Calculated properties

| Compound | Space group | Functional | Result |
|---|---|---|---|
| Hf2Cu2Sn | Cmmm | r2SCAN | number of electrons in occupied 5p states per Sn atom 3.1; centre of gravity of the occupied Sn 5p states with respect to the Fermi energy -3.41 eV |
| ScTiNiIr | F-43m | r2SCAN | number of electrons in occupied 5d states per Ir atom 8.0; centre of gravity of the occupied Ir 5d states with respect to the Fermi energy -3.65 eV |
| Y3CuGa3Si2 | P-62m | r2SCAN | number of electrons in occupied 4d states per Y atom 2.2; centre of gravity of the occupied Y 4d states with respect to the Fermi energy -2.70 eV; number of electrons in occupied 3d states per Cu atom 9.7; centre of gravity of the occupied Cu 3d states with respect to the Fermi energy -3.71 eV; number of electrons in occupied 4s states per Ga atom 1.1; centre of gravity of the occupied Ga 4s states with respect to the Fermi energy -6.72 eV |
| TiNi4Ga3 | P4/mmm | r2SCAN | number of electrons in occupied 3d states per Ti atom 2.9; centre of gravity of the occupied Ti 3d states with respect to the Fermi energy -2.62 eV; number of electrons in occupied 3d states per Ni atom 8.9; centre of gravity of the occupied Ni 3d states with respect to the Fermi energy -2.30 eV; number of electrons in occupied 4s states per Ga atom 1.1; centre of gravity of the occupied Ga 4s states with respect to the Fermi energy -7.70 eV |
| CoRhSb2 | P-3m1 | r2SCAN | number of electrons in occupied 5p states per Sb atom 3.3; centre of gravity of the occupied Sb 5p states with respect to the Fermi energy -4.02 eV |
| Li3PaU2Se6 | C2/m | r2SCAN | number of electrons in occupied 4p states per Se atom 4.6; centre of gravity of the occupied Se 4p states with respect to the Fermi energy -3.86 eV |
| Ni2IrPdSi2 | P4mm | r2SCAN | number of electrons in occupied 3d states per Ni atom 8.9; centre of gravity of the occupied Ni 3d states with respect to the Fermi energy -2.24 eV; number of electrons in occupied 5d states per Ir atom 8.2; centre of gravity of the occupied Ir 5d states with respect to the Fermi energy -2.92 eV; number of electrons in occupied 4d states per Pd atom 9.3; centre of gravity of the occupied Pd 4d states with respect to the Fermi energy -3.80 eV |
| ordered BPNBr2Cl3 | Cmce | r²SCAN+rVV10 | number of electrons in occupied 4p states per Br atom 5.3; centre of gravity of the occupied Br 4p states with respect to the top of the valence band -1.09 eV; number of electrons in occupied 3p states per Cl atom 5.1; centre of gravity of the occupied Cl 3p states with respect to the top of the valence band -3.70 eV |